Simulation summary

Q: What does HSE06 give for FLiMgO<sub>4</sub>S in P-1?
A: The theoretical least direct gap is 8.28 eV and the theoretical band gap with spin-orbit coupling is 8.24 eV.

Task: estimate the Boltzmann equation in r²SCAN+rVV10 result for Ag<sub>2</sub>CdSe<sub>2</sub>SnTe<sub>2</sub> in P1 (temperature: 300).
Answer: mean lattice thermal conductivity at 300 K by the Boltzmann equation in r2SCAN 0.61 W/(m K), lattice thermal conductivity in r2SCAN with dispersion forces at 300 K in the worst direction 0.57 W/(m K), ratio of the lattice thermal conductivity in r2SCAN with dispersion forces at 300 K in the best direction to that in the worst 1.15, mean width of the phonons, as a share of their frequency, in r2SCAN with dispersion forces at 300 K 7.4 % and share of the lattice thermal conductivity that is tunnelling between modes at 300 K by the Boltzmann equation in r2SCAN 17.06 %

Task: estimate the r²SCAN result for AcO<sub>6</sub>Ra<sub>2</sub>Sb in R-3.
Answer: electrons per atom (filled shells, Sb 5p) 1.2, band centre from the valence band top (filled shells, Sb 5p) -3.57 eV, electrons per atom (filled shells, O 2p) 5.1 and band centre from the valence band top (filled shells, O 2p) -1.40 eV

Task: estimate the r²SCAN result for Hf2TiAlC in P4/mmm.
Answer: unscreened plasma energy of free electrons 3.09 eV, least unscreened plasma energy over polarisations 3.03 eV, lowest plasmon 17.45 eV, sunlight absorbed by an opaque piece 52 %, daylight through a 10 nm film 23 % and width of hyperbolic range 0.00 eV

Task: estimate the r²SCAN result for intermetallic Ba<sub>3</sub>Pd<sub>2</sub>Pt<sub>7</sub> in R-3m.
Answer: states at the Fermi level 0.51 per eV per atom

Task: estimate the r²SCAN+U result for a neutral oxygen vacancy defect (v<sub>O</sub>) in MnO<sub>3</sub>Si in C2/c (Wyckoff position 8f (0.13, 0.26, 0.14), in the O-rich limit).
Answer: change of net moment 0.0 μB

Q: What does r²SCAN+U give for AsMg<sub>2</sub>MnO<sub>6</sub> in P1?
A: The rms displacement along one axis at 0 K (Mg) is 0.049 Å, the rms displacement along one axis at 0 K (Mn) is 0.037 Å, the rms displacement along one axis at 0 K (As) is 0.031 Å and the rms displacement along one axis at 0 K (O) is 0.051 Å.

Task: estimate the the study of adsorption in BEEF-vdW (on RPBE's structures) result for HoPd2Si(101) in Pnma, no. 62.
Answer: spread of the adsorption energy of H over BEEF-vdW's ensemble 0.10 eV, spread of the adsorption energy of O over BEEF-vdW's ensemble 0.29 eV and spread of the adsorption energy of H less that of O over BEEF-vdW's ensemble 0.21 eV

Task: estimate the r²SCAN result for Al<sub>2</sub>O<sub>18</sub>Se<sub>6</sub>Sr<sub>3</sub> in R-3c.
Answer: energy above hull 0.0 meV/atom, cohesive energy 4.63 eV/atom and density 4.26 g/cm³

Task: estimate the r²SCAN+rVV10 result for Cl<sub>4</sub>I<sub>2</sub>K<sub>2</sub>Os in C2/m.
Answer: nearest neighbours (Os–Cl) 2.34 Å, nearest neighbours (Os–I) 2.70 Å and nearest neighbours (K–Cl) 3.23 Å

Q: What does r²SCAN give for Hf3VFe4 in P4/mmm?
A: The interband ε2 (3 eV) is 18 and the interband ε2 (5 eV) is 10.

Q: What does HSE06 give for Al<sub>2</sub>As<sub>2</sub>Ga<sub>2</sub>PSb in P2?
A: The mean distance from As to its 4 nearest neighbours is 2.479 Å and the mean distance from P to its 4 nearest neighbours is 2.417 Å.